| crystal | symmetry | functional | result |
|---|---|---|---|
| Sr2Ge | Fm-3m | DFT-r2SCAN | modulus of rigidity (G) 19.4 GPa; Young's modulus E 47.9 GPa; ν 0.23; D_calc 3.68 g/cc; bulk modulus 30.1 GPa; elastic anisotropy (universal index) 0.60 |
| In11Sb3O24 | P1 | DFT-r2SCAN | E_above_hull 18 meV/atom; E_coh 4.46 eV per atom; D_calc 7.17 g/cc; formation energy with SOC -1.767 eV per atom |